{"compound": "Sr2YTaO6", "space_group": "P21/c", "system": "(010) surface, ending in O over O and SrO, from the bulk band edges", "method": "HSE06 hybrid DFT", "surface ionization energy [eV]": 7.15}
{"compound": "RbMgSb", "space_group": "P4/nmm, #129", "system": "(1 0 0) facet, 17.0 Å film", "method": "r2SCAN meta-GGA", "surface ionization energy [eV]": 3.54}
{"compound": "Hf₃SiO₈", "space_group": "P-43m, #215", "system": "(1 1 1) facet, terminated by 3 O over O and Hf₃Si, from the bulk band edges", "method": "r2SCAN meta-GGA", "surface ionization energy [eV]": 8.28}
{"compound": "Ir₂Pt₃P₁₀", "space_group": "P2₁/c, #14", "system": "(0 1 0) facet", "method": "r2SCAN meta-GGA", "surface ionization energy [eV]": 5.46}